DFT results

crystal	symmetry	method	remark	result
CsRbI2	R-3m	PBE	-	unit cell volume (hexagonal axes) 677.0 Å³; number of formula units Z 3
SrLuCuS3	Cmcm	PBE	-	cell volume 512.4 Å³; number of atoms in the cell 24
ordered KBr0.75Cl0.25	Im-3m	PBEsol	-	unit cell volume (16 atoms) 470.7 Å³; volume per atom 29.42 Å³
VBaF6	R-3m	r2SCAN-L	-	volume of the unit cell (hexagonal axes) 334.9 Å³; number of formula units Z 3; volume per atom 13.95 Å³
GaAg15BP15N32	I-4	r2SCANh	-	cell volume (Z = 2) 1381 Å³
Nb2Ta3V2C7	R3m	PET-OMAD-S (machine-learned potential)	-	cell volume V (hexagonal axes) 435.0 Å³; number of atoms in the cell 42
PbFCl-type BaFBr	-	MACE-MPA-0 (machine-learned potential)	-	conventional cell volume 159.4 Å³; number of formula units Z 2
Be2MgP2	P-3m1	PBEsol	-	cell volume V 70.35 Å³; number of formula units Z 1
Ga2BN2P	Imm2	PBEsol	-	cell volume 138.5 Å³; number of atoms in the cell 12
MgSr5S6	C2/m	r²SCAN	-	unit-cell volume (24 atoms) 622.8 Å³
Zn5AgPd6	Immm	r²SCAN	-	volume of the unit cell (Z = 2) 342.7 Å³
TaF4	Fmmm	rVV10	doubtful: it relaxed to a cell whose proportions differ from the given one's by over 8%	unit cell volume 265.6 Å³; number of formula units Z 4